r²SCAN predicts that NbCrMnAl (space group F-43m) has a CIELAB lightness L* of 79, a CIELAB a* of 2, a colour coordinate b* of 0.00 and a C*$_{ab}$ of 2.

r²SCAN gives La$_{2}$PtGe (space group P2$_{1}$/m) a CIELAB lightness L* of 75, a CIELAB a* of 2, a colour coordinate b* of 5 and a C*$_{ab}$ of 5.

r²SCAN predicts that Mg$_{3}$NiIn$_{3}$Ge$_{2}$ (space group P-62m) has a CIELAB lightness L* of 84, a CIELAB a* of -1, a colour coordinate b* of 4 and a C*$_{ab}$ of 4.

r²SCAN gives AgIn$_{2}$Ga (space group Amm2) a CIELAB lightness L* of 92, a CIELAB a* of 0.00, a colour coordinate b* of 0.00 and a C*$_{ab}$ of 0.00.

r²SCAN gives Mg$_{3}$Al$_{4}$Ge$_{2}$ (space group P-62m) a CIELAB lightness L* of 84, a CIELAB a* of 1, a colour coordinate b* of -4 and a C*$_{ab}$ of 4.

r²SCAN gives Sr$_{2}$MgIr$_{4}$Sn$_{3}$ (space group P-4m2) a CIELAB lightness L* of 78, a CIELAB a* of 2, a colour coordinate b* of 0.00 and a C*$_{ab}$ of 2.

r²SCAN gives HfZn$_{2}$Al$_{5}$ (space group C2/m) a CIELAB lightness L* of 85, a CIELAB a* of 0.00, a colour coordinate b* of 0.00 and a C*$_{ab}$ of 1.

r²SCAN predicts that LaCdSnH (space group P4/nmm) has a CIELAB lightness L* of 79, a CIELAB a* of -2, a colour coordinate b* of -1 and a C*$_{ab}$ of 2.

r²SCAN predicts that Zr$_{3}$PdPt$_{2}$ZnGa$_{2}$ (space group Amm2) has a CIELAB lightness L* of 79, a CIELAB a* of 0.00, a colour coordinate b* of 3 and a C*$_{ab}$ of 3.

r²SCAN gives VWB2 (space group Pmc21) a CIELAB lightness L* of 78, a CIELAB a* of 1, a colour coordinate b* of 5 and a C*$_{ab}$ of 6.

r²SCAN predicts that TaRuSi (space group Pnma) has a CIELAB lightness L* of 78, a CIELAB a* of -1, a colour coordinate b* of 2 and a C*$_{ab}$ of 2.

r²SCAN gives Sr$_{3}$Pt$_{2}$Sn$_{4}$ (space group C2/m) a CIELAB lightness L* of 80, a CIELAB a* of -1, a colour coordinate b* of 6 and a C*$_{ab}$ of 6.